DFT results

Formula  Symmetry  System  Theory  Remark  Result
La5Pd5Cu2  C2/m, No. 12  -  r²SCAN  -  mean Bader charge (La) 1.43 e; mean Bader charge (Pd) -1.22 e; mean Bader charge (Cu) -0.51 e
CsCo2S2  I4/mmm, No. 139  -  r2SCAN + SOC  -  orbital moments (spins along c, Co) 0.076 μB; orbital moments (spins along a, Co) 0.090 μB
Zn2(PO4)(OH) (zinc hydroxide phosphate)  Pnnm, No. 58  -  r²SCAN  -  mean Bader charge (Zn) 1.43 e; mean Bader charge (H) 0.59 e; mean Bader charge (P) 3.87 e; mean Bader charge (O) -1.46 e
Ag2CdGeS4  Pmn21  Pm on Cd's site, in the growth that favours it most  r2SCAN with HSE06 band edges  further charges may be stable  formation energy with Fermi level at valence band top (charge +1) -0.04 eV; formation energy with Fermi level at valence band top (charge 0) 1.69 eV; formation energy with Fermi level at valence band top (charge -1) 3.75 eV